Simulation summary

crystal & space group & functional & result \\
\hline
VNiSi & Pnma, #62 & r²SCAN & volume of the conventional unit cell 146.3 Å³; number of atoms in the cell 12 \\
purple gold (AuAl$_2$) & - & HSE & volume of the unit cell (Z = 4) 217.8 Å³ \\
SnTe & Pnma, #62 & optB86b-vdW & unit-cell volume (Z = 4) 254.6 Å³ \\
Sr$_2$PaScAs$_4$ & P2/m, #10 & r2SCAN+rVV10 & volume of the unit cell (8 atoms) 211.0 Å³ \\
Ga$_2$AlN$_3$ & I-4m2, #119 & GGA-PBE & unit cell volume (12 atoms) 140.1 Å³; volume per atom 11.68 Å³ \\
MgGa2 & I4/mmm & OFR2 & cell volume V (6 atoms) 106.8 Å³ \\
Cd$_4$HgSTe$_4$ & R3m, #160 & HSE & cell volume V (hexagonal axes) 997.8 Å³; number of formula units Z 3 \\
ordered AlAs$_{0.25}$P$_{0.75}$ & P3m1, #156 & r2SCAN+rVV10 & cell volume (8 atoms) 167.5 Å³ \\